Computed values

Q: What does r2SCAN+rVV10, against HSE06's band edges give for the point defect H(i) in 1T-Sc2CCl2 (P-3m1)?
A: The formation energy of interstitial H⁺ at the valence-band top is -0.50 eV.